- platinum aluminum oxide Pt2AlO6 (Pnnm, No. 58): r²SCAN site moments (Pt) 0.14 μB
- cesium chromium tungsten oxide CsCrW2O8 (P-3m1, No. 164): HSE calculated least direct gap 4.82 eV, calculated band gap with spin-orbit coupling 4.63 eV
- BaLaNO (Pmc21, No. 26): GGA-PBEsol formation energy -1.91 eV/atom
- V3BO (Cmcm): r²SCAN formation energy -1.19 eV/atom
- Mg2Zn4Se3S2Te (P1, No. 1): r2SCAN+SOC formation energy -1.03 eV/atom
- Sr2CaAg3Bi4 intermetallic (P-4m2, No. 115): r2SCAN+rVV10 nearest neighbours (Ag–Bi) 2.76 Å, nearest neighbours (Ca–Bi) 3.06 Å, nearest neighbours (Sr–Ag) 3.65 Å
- Cs3AsTe3 (C2/m): r2SCAN+rVV10 shifted to the HSE06 gap calculated onset above band gap 0.04 eV, onset of direct absorption at 10 per μm 2.64 eV, direct absorption at 589 nm 6.9 per μm, efficiency of an ideal solar cell 0.5 μm thick by direct absorption 23.3 %
- strontium calcium phosphide SrCa2P2 (P-3m1, No. 164): r2SCAN+SOC valence spin splitting 0.00 meV, valence spin splitting coefficient α 0.00 eV Å, conduction spin splitting 0.00 meV, conduction spin splitting coefficient α 0.00 eV Å
- C24H20AlCl4P (I-4, No. 82): r2SCAN+rVV10 shear modulus 5.6 GPa, Young's modulus 14.6 GPa, Poisson ratio 0.30, density 1.49 g/cm³, hydrostatic bulk modulus 11.5 GPa, universal anisotropy index 1.7
- Sr3B2S6 (C2/c, No. 15), neodymium substitutional on strontium (Nd_Sr), at (0.16, 0.49, 0.59), Wyckoff 8f: r2SCAN with HSE06 band edges (remark: further charges may be stable) zero phonon line (hole capture at charge 0) 2.47 eV, relaxation energy (hole capture at charge 0) 0.33 eV, mean phonon energy (hole capture at charge 0) 40 meV, lower bound on the Huang Rhys factor (hole capture at charge 0) 8.4, classical barrier to nonradiative capture (hole capture at charge 0) 3.42 eV, emission peak if radiative (hole capture at charge 0) 2.14 eV
- ScCuSn intermetallic (P63mc, No. 186): r²SCAN elastic constant (C11) 185 GPa, elastic constant (C12) 72.3 GPa, elastic constant (C13) 46.0 GPa, elastic constant (C33) 146 GPa, elastic constant (C44) 69.0 GPa
- cesium chromium bromide Cs2CrBr6 (Fm-3m, No. 225), uniaxially strained by +3% along [110]: PBEsol+DMFT largest lasting moment of a d shell in the paramagnet 3.142 μB, largest instantaneous moment of a d shell 3.379 μB
- gold gallium aluminum nitride Au10Ga2Al33N35 (P3m1, No. 156), wavelength: 555, thickness: 200: r²SCAN least plasma energy over polarisations 0.00 eV, ratio of the second-greatest to the greatest of the three principal plasma energies 1, reflectance at 555 nm 8 %, plasmonic quality −ε1/ε2 at 555 nm 0.00, lightness L* 36, redness a* 3
- calcium lanthanum gold telluride CaLaAuTe3 (Cmcm, No. 63): r2SCAN+rVV10 (remark: without LO-TO splitting) highest zone-center phonon frequency 156 cm-1
- C13H10ClNO2 (P-1, No. 2): r2SCAN+rVV10 hole mass (along a) 1.6 m_e
- copper ruthenium fluoride CuRuF6 (P-1, No. 2): HSE calculated least direct gap 2.55 eV